## NiAl(110)/MgO(001)
r2SCAN+rVV10 results
equilibrium interfacial distance d0: 2.58 Å

## Rb2PdF3Br (space group Amm2)
PBEsol results
E_form: -1.9 eV atom⁻¹

## BaIn2O4 (space group Pnma), at 600 K
r²SCAN results
phonon frequency at which cumulative κ_lat reaches 50% of the total: 64 cm-1
phonon frequency at which cumulative κ_lat reaches 90% of the total: 154 cm-1

## diarsenic triselenide (space group P-3m1), pressurized to 4 GPa
HSE06+D3 results
relative change in volume ΔV/V0: -8.497 %

## Cd5Mg3S7Te (space group Cm)
HSE06 results
average volume per atom: 25 Å³ per atom

## amorphous Si0.42C0.58 (2.582 g/cm3)
r2SCAN with HSE06's shift results
remark: a learned potential made the glass; this method failed a lab check: refractive index
refractive index at a wavelength of 633 nm: 2.841

## BaPb3S4 (space group Cmmm), uniaxial [010] strain of -1.6%
PBEsol results
min. optical phonon freq. at Γ (imag. as negative): -30.20 cm-1

## Ba13Sn8Si6As22 (space group I-42m), small hole polaron
r2SCAN+rVV10 results
remark: no self-trapped carrier was found
self-trapping energy: 0.00 eV

## Ag2MgSiTe4 (space group I-42m)
HSE06 with spin–orbit coupling results
600 K intrinsic carrier concentration: 1.2e+14 cm^-3
900 K intrinsic carrier concentration: 1.8e+16 cm^-3

## HoCu4In (space group F-43m), (110) surface, ending in HoCu2In over 2 Cu
r²SCAN results
work function φ: 3.8 eV

## Ti6IrSb (space group Pm-3)
r²SCAN results
N_3d(EF) of Ti in states/(eV·Ti atom): 1.32
N_5d(EF) of Ir in states/(eV·Ir atom): 0.31
N_5s(EF) of Sb in states/(eV·Sb atom): 0.010
N_5p(EF) of Sb in states/(eV·Sb atom): 0.11

## AgCuIn2Te4 (space group I-42m), valence-band holes
HSE06 with spin–orbit coupling results
Seebeck coefficient (1e+18 cm⁻³ doping, 600 K): 516 uV/K
Seebeck coefficient (1e+19 cm⁻³ doping, 600 K): 337 uV/K
Seebeck coefficient (1e+20 cm⁻³ doping, 600 K): 159 uV/K
Seebeck coefficient (1e+21 cm⁻³ doping, 600 K): 55 uV/K

## CoNbO4 (space group C2/m), point defect V(O), 4i site at (0.26, 0, 0.64)
r2SCAN with HSE06 band edges results
remark: further charges may be stable
zero-phonon line for hole capture in charge state 0: 2.29 eV
relaxation energy for hole capture in charge state 0: 0.41 eV
mean phonon energy Eph for capture of a hole by the 0 charge state: 45 meV
lower-bound estimate of the Huang–Rhys parameter S for hole trapping in charge state 0: 9.1
crossing-point barrier for nonradiative multiphonon hole capture by the center in charge state 0: 2.16 eV
emission maximum assuming radiative hole capture by a center of charge 0: 1.88 eV

## La2CuAuAl6 (space group P4mm)
r²SCAN results
single-crystal elastic constant C11: 158 GPa
single-crystal elastic constant C12: 39.3 GPa
single-crystal elastic constant C13: 65.6 GPa
single-crystal elastic constant C33: 141 GPa
single-crystal elastic constant C44: 66.7 GPa
single-crystal elastic constant C66: 58.1 GPa

## AgAuSn (space group R-3m)
r²SCAN results
reflectance trough wavelength: 490 nm
reflectance at the local minimum of the reflection spectrum: 52 %

## NbSe2H (space group R3m)
HSE06+D3(BJ) results
E_form: -0.9 eV atom⁻¹

## Ba2ScSbO6 (space group Fm-3m), point defect F(O), at the chemical potential limit most favorable to the defect
r2SCAN with HSE06 band edges results
energy of defect formation with the Fermi level at the gap centre: 0.66 eV

## Tl3Pb2BiSe6 (space group C2/m)
r2SCAN+rVV10 results
electric field gradient Vzz at Pb: 2.31 ×10²¹ V/m²
lead electric field gradient (EFG) asymmetry parameter: 0.41
electric field gradient Vzz at Bi: 2.18 ×10²¹ V/m²
bismuth electric field gradient (EFG) asymmetry parameter: 0.40
absolute value of eQV_zz/h at the bismuth nucleus: 22.2 MHz
highest Bi NQR frequency: 3.65 MHz

## film of InGaAs2(100) [P-4m2] [zincblende (110)] on CaMg2Sb2(0001) [P-3m1]
r2SCAN+rVV10 results
work of separation: 0.78 J m-2
minimum atom–atom distance between film and substrate: 2.56 Å
dipole-induced potential shift at the interface: 0.86 eV

## WPd6Zn (space group P4/mmm)
MS-B86bl results
calculated band gap: 0.0 eV

## yttrium metaborate (space group Ibam), point defect N(O), 16k site at (0.15, 0.4, 0.15)
r2SCAN with HSE06 band edges results
ZPL of the conduction-band-to-defect transition (initial charge state 0): 4.10 eV
relaxation energy for electron capture in charge state 0: 1.45 eV
average vibrational quantum for electron capture by a centre of charge 0: 101 meV
classical barrier for electron capture by multiphonon emission at a center of charge 0: 1.21 eV
luminescence peak if a centre of charge 0 captures an electron radiatively: 2.65 eV
PL FWHM (300 K, electron capture, initial charge 0): 0.92 eV

## Sb2NiCS2 (space group Cm)
r²SCAN results
electronic density of states near the Fermi level (within about 0.4 eV): 0.501 states/eV per atom

## BaEr2CoO5 (space group Immm)
r²SCAN results
site-averaged Co spin moment (incl. induced contributions): 2.9 μ_B

## CaY2Bi2 (space group P4/mbm)
r2SCAN+rVV10 results
number of electrons in occupied 4d states per Y atom: 2.1
centre of gravity of the occupied Y 4d states with respect to the Fermi energy: -2.02 eV
number of electrons in occupied 6s states per Bi atom: 1.6
centre of gravity of the occupied Bi 6s states with respect to the Fermi energy: -11.23 eV
number of electrons in occupied 6p states per Bi atom: 4.0
centre of gravity of the occupied Bi 6p states with respect to the Fermi energy: -2.79 eV